[LDA] In2PdNi [P4/mmm, no. 123]: volume of the unit cell = 63.08 Å³, number of formula units Z = 1
[r²SCAN+D4] UBr3F [C2/m]: volume of the unit cell = 608.8 Å³, number of formula units Z = 4, volume per atom = 30.44 Å³
[HISS+SOC] Rh2CuSn [P4/mmm, no. 123]: volume of the unit cell = 57.73 Å³, number of formula units Z = 1
[r²SCAN] Be2SeTe [P-4m2]: volume of the unit cell (4 atoms) = 79.43 Å³